Q: What does r²SCAN give for monoclinic Pd8AlP2 (C2/m, no. 12)?
A: The interband contribution to ε2 at 0.5 eV is 86, the interband contribution to ε2 at 0.75 eV is 51, the interband contribution to ε2 at 1 eV is 34, the interband contribution to ε2 at 1.25 eV is 27, the interband contribution to ε2 at 1.5 eV is 25 and the interband contribution to ε2 at 2 eV is 17.

Q: What does r²SCAN give for B2 YZn (Pm-3m, no. 221)?
A: The interband contribution to ε2 at 0.5 eV is 8.1, the interband contribution to ε2 at 0.75 eV is 7.7, the interband contribution to ε2 at 1 eV is 11, the interband contribution to ε2 at 1.25 eV is 17, the interband contribution to ε2 at 1.5 eV is 19 and the interband contribution to ε2 at 2 eV is 18.

Task: estimate the r²SCAN result for BaNiSi3 (Cmcm).
Answer: interband contribution to ε2 at 0.5 eV 62, interband contribution to ε2 at 0.75 eV 42, interband contribution to ε2 at 1 eV 32, interband contribution to ε2 at 1.25 eV 26, interband contribution to ε2 at 1.5 eV 21 and interband contribution to ε2 at 2 eV 17

Task: estimate the r²SCAN result for Ti2WSn (P4/mmm).
Answer: interband contribution to ε2 at 0.5 eV 36, interband contribution to ε2 at 0.75 eV 30, interband contribution to ε2 at 1 eV 26, interband contribution to ε2 at 1.25 eV 28, interband contribution to ε2 at 1.5 eV 28 and interband contribution to ε2 at 2 eV 27

Task: estimate the r²SCAN result for monoclinic Mg4CuGa (C2/c, no. 15).
Answer: interband contribution to ε2 at 3 eV 7.2 and interband contribution to ε2 at 5 eV 1.8

Task: estimate the r²SCAN result for orthorhombic Y2NiIrAl4 (Amm2, no. 38).
Answer: interband contribution to ε2 at 0.5 eV 59, interband contribution to ε2 at 0.75 eV 30, interband contribution to ε2 at 1 eV 21, interband contribution to ε2 at 1.25 eV 22, interband contribution to ε2 at 1.5 eV 25 and interband contribution to ε2 at 2 eV 17

Task: estimate the r²SCAN result for Sr4Pd3Ag (Pmm2).
Answer: interband contribution to ε2 at 0.5 eV 11, interband contribution to ε2 at 0.75 eV 20, interband contribution to ε2 at 1 eV 23, interband contribution to ε2 at 1.25 eV 19, interband contribution to ε2 at 1.5 eV 15 and interband contribution to ε2 at 2 eV 13

Q: What does r²SCAN give for tetragonal Mg4PdCu3 (P4/mmm, no. 123)?
A: The interband contribution to ε2 at 0.5 eV is 49, the interband contribution to ε2 at 0.75 eV is 40, the interband contribution to ε2 at 1 eV is 12, the interband contribution to ε2 at 1.25 eV is 6.8, the interband contribution to ε2 at 1.5 eV is 7.1 and the interband contribution to ε2 at 2 eV is 11.

Q: What does r²SCAN give for hexagonal Hf3RuAl3Ge2 (P-62m, no. 189)?
A: The interband contribution to ε2 at 3 eV is 21 and the interband contribution to ε2 at 5 eV is 12.

Task: estimate the r²SCAN result for tetragonal YPd8Ga4 (I4/mmm, no. 139).
Answer: interband contribution to ε2 at 0.5 eV 85, interband contribution to ε2 at 0.75 eV 53, interband contribution to ε2 at 1 eV 40, interband contribution to ε2 at 1.25 eV 28, interband contribution to ε2 at 1.5 eV 21 and interband contribution to ε2 at 2 eV 17

Task: estimate the r²SCAN result for monoclinic ZrTa5Ru6 (P2/m, no. 10).
Answer: interband contribution to ε2 at 0.5 eV 46, interband contribution to ε2 at 0.75 eV 30, interband contribution to ε2 at 1 eV 38, interband contribution to ε2 at 1.25 eV 35, interband contribution to ε2 at 1.5 eV 29 and interband contribution to ε2 at 2 eV 24

Q: What does r²SCAN give for HfPt (Pnma)?
A: The interband contribution to ε2 at 0.5 eV is 51, the interband contribution to ε2 at 0.75 eV is 36, the interband contribution to ε2 at 1 eV is 23, the interband contribution to ε2 at 1.25 eV is 19, the interband contribution to ε2 at 1.5 eV is 18 and the interband contribution to ε2 at 2 eV is 17.

Task: estimate the r²SCAN result for tetragonal NbNi8 (I4/mmm, no. 139).
Answer: interband contribution to ε2 at 3 eV 17 and interband contribution to ε2 at 5 eV 7.4

Q: What does r²SCAN give for tetragonal Sr2Zn3In4Al (P-4m2, no. 115)?
A: The interband contribution to ε2 at 3 eV is 17 and the interband contribution to ε2 at 5 eV is 4.2.

Task: estimate the r²SCAN result for hexagonal Ta2InC (P63/mmc, no. 194).
Answer: interband contribution to ε2 at 0.5 eV 22, interband contribution to ε2 at 0.75 eV 23, interband contribution to ε2 at 1 eV 32, interband contribution to ε2 at 1.25 eV 31, interband contribution to ε2 at 1.5 eV 17 and interband contribution to ε2 at 2 eV 14

Task: estimate the r²SCAN result for Ca2YMgSe4 (P2/m).
Answer: interband contribution to ε2 at 0.5 eV 0.71, interband contribution to ε2 at 0.75 eV 0.34, interband contribution to ε2 at 1 eV 0.73, interband contribution to ε2 at 1.25 eV 2.6, interband contribution to ε2 at 1.5 eV 1.5 and interband contribution to ε2 at 2 eV 0.71

Task: estimate the r²SCAN result for Rh7Al3 (C2/m).
Answer: interband contribution to ε2 at 0.5 eV 110, interband contribution to ε2 at 0.75 eV 77, interband contribution to ε2 at 1 eV 62, interband contribution to ε2 at 1.25 eV 46, interband contribution to ε2 at 1.5 eV 39 and interband contribution to ε2 at 2 eV 28

Task: estimate the r2SCAN+rVV10 result for TiNb2Se6 (C2/m).
Answer: interband contribution to ε2 at 0.5 eV 19, interband contribution to ε2 at 0.75 eV 17, interband contribution to ε2 at 1 eV 16, interband contribution to ε2 at 1.25 eV 15, interband contribution to ε2 at 1.5 eV 12 and interband contribution to ε2 at 2 eV 6.1

Task: estimate the r2SCAN+rVV10 result for tetragonal BaPtAl (P4/nmm, no. 129).
Answer: interband contribution to ε2 at 3 eV 7.9 and interband contribution to ε2 at 5 eV 4.8

Task: estimate the r²SCAN result for orthorhombic Cu2GaAl2 (Pmmn, no. 59).
Answer: interband contribution to ε2 at 0.5 eV 29, interband contribution to ε2 at 0.75 eV 25, interband contribution to ε2 at 1 eV 30, interband contribution to ε2 at 1.25 eV 32, interband contribution to ε2 at 1.5 eV 29 and interband contribution to ε2 at 2 eV 33

Task: estimate the r²SCAN result for orthorhombic Co4NiPt (Pmmm, no. 47).
Answer: interband contribution to ε2 at 0.5 eV 104, interband contribution to ε2 at 0.75 eV 64, interband contribution to ε2 at 1 eV 46, interband contribution to ε2 at 1.25 eV 35, interband contribution to ε2 at 1.5 eV 28 and interband contribution to ε2 at 2 eV 21

Task: estimate the r²SCAN result for monoclinic Mo2Rh4Pt3 (C2/m, no. 12).
Answer: interband contribution to ε2 at 0.5 eV 199, interband contribution to ε2 at 0.75 eV 100, interband contribution to ε2 at 1 eV 71, interband contribution to ε2 at 1.25 eV 62, interband contribution to ε2 at 1.5 eV 59 and interband contribution to ε2 at 2 eV 42

Task: estimate the r²SCAN result for monoclinic La2Rh3Cu7 (P2/m, no. 10).
Answer: interband contribution to ε2 at 3 eV 13 and interband contribution to ε2 at 5 eV 6.3

Task: estimate the r²SCAN result for cubic MgZrPtCu (F-43m, no. 216).
Answer: interband contribution to ε2 at 3 eV 11 and interband contribution to ε2 at 5 eV 11

Task: estimate the r²SCAN result for tetragonal Ca2Al (I4/mmm, no. 139).
Answer: interband contribution to ε2 at 3 eV 6.2 and interband contribution to ε2 at 5 eV 2.4

Task: estimate the r²SCAN result for trigonal Ba2NiCu3Si2 (P3m1, no. 156).
Answer: interband contribution to ε2 at 3 eV 6.8 and interband contribution to ε2 at 5 eV 5.0

Task: estimate the r²SCAN result for rhombohedral CeHf3N4 (R-3m, no. 166).
Answer: interband contribution to ε2 at 3 eV 2.4 and interband contribution to ε2 at 5 eV 4.2

Q: What does r²SCAN give for SrScSn (P4/nmm)?
A: The interband contribution to ε2 at 0.5 eV is 9.6, the interband contribution to ε2 at 0.75 eV is 9.2, the interband contribution to ε2 at 1 eV is 8.9, the interband contribution to ε2 at 1.25 eV is 7.5, the interband contribution to ε2 at 1.5 eV is 12 and the interband contribution to ε2 at 2 eV is 15.

Task: estimate the r²SCAN result for LaNiRhSbAs (P4/nmm).
Answer: interband contribution to ε2 at 3 eV 11 and interband contribution to ε2 at 5 eV 7.3

Task: estimate the r²SCAN result for rhombohedral Ti2Mn3Fe (R-3m, no. 166).
Answer: interband contribution to ε2 at 0.5 eV 76, interband contribution to ε2 at 0.75 eV 63, interband contribution to ε2 at 1 eV 46, interband contribution to ε2 at 1.25 eV 41, interband contribution to ε2 at 1.5 eV 42 and interband contribution to ε2 at 2 eV 32

Q: What does r2SCAN+rVV10 give for tetragonal La2GaSb4 (P-4m2, no. 115)?
A: The interband contribution to ε2 at 3 eV is 16 and the interband contribution to ε2 at 5 eV is 8.7.

Task: estimate the r²SCAN result for orthorhombic Rh3Pd2Ga3 (Immm, no. 71).
Answer: interband contribution to ε2 at 0.5 eV 65, interband contribution to ε2 at 0.75 eV 49, interband contribution to ε2 at 1 eV 37, interband contribution to ε2 at 1.25 eV 31, interband contribution to ε2 at 1.5 eV 25 and interband contribution to ε2 at 2 eV 20